r2SCAN+U run on Ni3Mg4CuO8 (space group C2/m) finished: net moment = 0.44 μB/atom
r²SCAN run on BaRhB2O6 (space group R-3) finished: net moment = 0.00 μB/atom
r²SCAN run on Co3Fe2Ge (space group Immm) finished: net moment = 1.82 μB/atom
r2SCAN+U run on CuRb6Si2O8 (space group P-1) finished: net moment = 0.00 μB/atom
r2SCAN+rVV10 run on Ir2Th5H8O6 (space group I4/mmm) (remark: the magnetic order is undecided) finished: net moment = 0.03 μB/atom
r2SCAN+U run on SnTiO4 (space group Cmmm) finished: net moment = 0.00 μB/atom
r2SCAN+rVV10 run on PuCsGeS3 (space group P2_1/m) finished: net moment = 0.83 μB/atom
r²SCAN run on Han purple (CuBaSi2O6) (space group I4/mmm) finished: net moment = 0.00 μB/atom